DFT results

evGW0 from r2SCAN run on cubic spinel In₂ZnO₄ finished: minimum direct band gap (evGW0) = 3.53 eV